SrBeAsH [P3m1, #156] | DFT (r2SCAN) | absolute value of eQV_zz/h at the beryllium nucleus: 0.151 MHz | highest nuclear quadrupole resonance frequency of beryllium: 0.075 MHz | electric field gradient V_zz at As: -7.22 ×10²¹ V/m² | EFG asymmetry parameter η at the As site: 0.00 | absolute value of eQV_zz/h at the arsenic nucleus: 54.3 MHz | highest nuclear quadrupole resonance frequency of arsenic: 27.1 MHz
Ni3BAs [C2/m, #12] | DFT (r2SCAN) | absolute value of eQV_zz/h at the arsenic nucleus: 81.8 MHz | highest nuclear quadrupole resonance frequency of arsenic: 40.9 MHz
TiVAg [I4/mmm, #139] | DFT (r2SCAN) | absolute value of eQV_zz/h at the vanadium nucleus: 4.92 MHz | highest nuclear quadrupole resonance frequency of vanadium: 1.05 MHz | electric field gradient V_zz at Ag: -3.16 ×10²¹ V/m² | EFG asymmetry parameter η at the Ag site: 0.00
Sc2Co5CuB2 [P4/mbm, #127] | DFT (r2SCAN) | absolute value of eQV_zz/h at the copper nucleus: 0.487 MHz | highest nuclear quadrupole resonance frequency of copper: 0.243 MHz | electric field gradient V_zz at B: 0.22 ×10²¹ V/m² | EFG asymmetry parameter η at the B site: 0.06 | absolute value of eQV_zz/h at the boron nucleus: 0.220 MHz | highest nuclear quadrupole resonance frequency of boron: 0.110 MHz
MoMnInC [P-3m1] | DFT (r2SCAN) | absolute value of eQV_zz/h at the manganese nucleus: 1.77 MHz | highest nuclear quadrupole resonance frequency of manganese: 0.531 MHz | electric field gradient V_zz at In: -18.2 ×10²¹ V/m² | EFG asymmetry parameter η at the In site: 0.00 | absolute value of eQV_zz/h at the indium nucleus: 340 MHz | highest nuclear quadrupole resonance frequency of indium: 56.6 MHz
LaScGa4 [P6/mmm, #191] | DFT (r2SCAN) | absolute value of eQV_zz/h at the scandium nucleus: 5.50 MHz | highest nuclear quadrupole resonance frequency of scandium: 1.18 MHz | electric field gradient V_zz at Ga: 3.40 ×10²¹ V/m² | EFG asymmetry parameter η at the Ga site: 0.00 | absolute value of eQV_zz/h at the gallium nucleus: 14.1 MHz | highest nuclear quadrupole resonance frequency of gallium: 7.03 MHz
Pt9ZnGa2 [P4/mmm] | DFT (r2SCAN) | absolute value of eQV_zz/h at the gallium nucleus: 0.335 MHz | highest nuclear quadrupole resonance frequency of gallium: 0.167 MHz
KLiN2H4S2O6 [P21, #4] | DFT (r2SCAN) | absolute value of eQV_zz/h at the lithium nucleus: 0.029 MHz | highest nuclear quadrupole resonance frequency of lithium: 0.016 MHz
MnCo [R-3m, #166] | DFT (r2SCAN) | absolute value of eQV_zz/h at the cobalt nucleus: 23.6 MHz | highest nuclear quadrupole resonance frequency of cobalt: 5.06 MHz
Pd6Ga2Al [P42/mnm, #136] | DFT (r2SCAN) | absolute value of eQV_zz/h at the aluminum nucleus: 3.97 MHz | highest nuclear quadrupole resonance frequency of aluminum: 1.19 MHz
La4Bi2N2S [C2/m, #12] | r2SCAN+rVV10 | absolute value of eQV_zz/h at the nitrogen nucleus: 0.688 MHz | highest nuclear quadrupole resonance frequency of nitrogen: 0.592 MHz | electric field gradient V_zz at S: -1.13 ×10²¹ V/m² | EFG asymmetry parameter η at the S site: 0.50 | absolute value of eQV_zz/h at the sulfur nucleus: 1.90 MHz | highest nuclear quadrupole resonance frequency of sulfur: 0.987 MHz
Ca2ZnMoN4 [Pmn21] | DFT (r2SCAN) | absolute value of eQV_zz/h at the zinc nucleus: 4.23 MHz | highest nuclear quadrupole resonance frequency of zinc: 1.12 MHz | electric field gradient V_zz at Mo: 7.79 ×10²¹ V/m² | EFG asymmetry parameter η at the Mo site: 0.71 | absolute value of eQV_zz/h at the molybdenum nucleus: 4.14 MHz | highest nuclear quadrupole resonance frequency of molybdenum: 1.15 MHz
CuMg14NiO16 [Pmmm, #47] | r2SCAN+U | absolute value of eQV_zz/h at the nickel nucleus: 9.93 MHz | highest nuclear quadrupole resonance frequency of nickel: 5.62 MHz
K2CrU2Se6 [C2/m, #12] | r2SCAN+rVV10 | absolute value of eQV_zz/h at the chromium nucleus: 3.46 MHz | highest nuclear quadrupole resonance frequency of chromium: 1.76 MHz
Ti2NbIr [P42/mmc, #131] | DFT (r2SCAN) | absolute value of eQV_zz/h at the niobium nucleus: 117 MHz | highest nuclear quadrupole resonance frequency of niobium: 19.5 MHz
CaMn3(CO3)4 [R32, #155] | r2SCAN+U | absolute value of eQV_zz/h at the manganese nucleus: 10.7 MHz | highest nuclear quadrupole resonance frequency of manganese: 3.22 MHz